Calculated properties

hcp Co by mBEEF => cell volume V (2 atoms) 20.92 Å³
cubic inverse perovskite Ca3SiO by AM05 => cell volume V 101.9 Å³, number of formula units Z 1
Zr2Ti2BiSb in No. 107 by PET-OMAD-S (machine-learned potential) => cell volume V 246.4 Å³, number of atoms in the cell 12
CaO2 in No. 15 by r²SCAN => cell volume V 151.8 Å³, number of formula units Z 4
Lu2NiZnSi2 in No. 25 by r²SCAN+rVV10 => cell volume V (6 atoms) 103.5 Å³
In2Al2GaP3S3 in Pmm2 by r²SCAN => cell volume V (Z = 1) 255.0 Å³
Lu2HgF8 in No. 63 by HSE06 => cell volume V (44 atoms) 738.3 Å³
Cu2PaF8 in No. 42 by r²SCAN+U => cell volume V (44 atoms) 568.5 Å³
Pb3Se2Te in No. 15 by r²SCAN+rVV10 => cell volume V (24 atoms) 738.8 Å³
RbBaHgBi in No. 216 by r²SCAN => cell volume V 626.0 Å³, number of atoms in the cell 16
WAlBi in No. 107 by GGA-PBE => cell volume V (Z = 2) 113.6 Å³
Sr4PtZn3 in No. 25 by r²SCAN => cell volume V (8 atoms) 239.0 Å³